We ran DFT-r2SCAN on ZrK4Te4 (P21/c) and found that its B0 is 13 GPa.
When Cu4HgO5 (I4/m) is calculated with DFT-PBEsol, the B0 is 122 GPa.
We ran DFT (LDA) on nevskite (bismuth monoselenide) (P-3m1) and found that its B0 is 47 GPa.
When Au3P11 (Cm) is calculated with DFT-r2SCAN, the B0 is 69 GPa.
We ran PET-OMat-S (machine-learned potential) on CsRbIn2I4 (C2) and found that its B0 is 7 GPa.
When WCaF6 (Fm-3m) is calculated with PET-MAD-S 1.6 (machine-learned potential), the B0 is 63 GPa.
When Mo2ScYC3 (Cm) is calculated with DFT-r2SCAN, the B0 is 170 GPa.
When Nb2Mn3ZnO9 (P3c1) is calculated with r²SCAN+U, the B0 is 152 GPa.
When Y2PtAu (P21/m) is calculated with DFT-r2SCAN, the B0 is 100 GPa.
We ran DFT-PBEsol on Ga2InSb3 (P63mc) and found that its B0 is 47 GPa.
When Bi2Ba5O2 (C2/m) is calculated with r²SCAN+rVV10, the B0 is 30 GPa.
We ran DFT-r2SCAN on Ni2ZrP2 (P-3m1) and found that its B0 is 170 GPa.
When cubic barium zirconate (Pm-3m) is calculated with revPBE+D3, the B0 is 152 GPa.
When AuCuSe3S (P21/m) is calculated with DFT-r2SCAN, the B0 is 40 GPa.
When Ni2CoSb6 (P-31m) is calculated with DFT-r2SCAN, the B0 is 100 GPa.
We ran EAM (force field) on Ag3Pt5 (Amm2) and found that its B0 is 203 GPa.
We ran SevenNet-0 (machine-learned potential) on molybdenum triboride (R-3m) and found that its B0 is 274 GPa.
We ran DFT-r2SCAN on AlPd2Ba (R-3m) and found that its B0 is 58 GPa.
When Cd2TeSe (P-4m2) is calculated with r²SCAN+rVV10, the B0 is 48 GPa.
We ran DFT-r2SCAN on Mo3NbB4 (Amm2) and found that its B0 is 310 GPa.
We ran PET-OMat-S (machine-learned potential) on BaSrMg2SeS3 (Pmm2) and found that its B0 is 47 GPa.
When MoV3N4 (P-6m2) is calculated with PET-OMAD-S (machine-learned potential), the B0 is 324 GPa.
We ran r²SCAN+U on VP2O7 (Fdd2) and found that its B0 is 50 GPa.
When Cr3NbC2N2 (C2/m) is calculated with PET-OMat-S (machine-learned potential), the B0 is 266 GPa.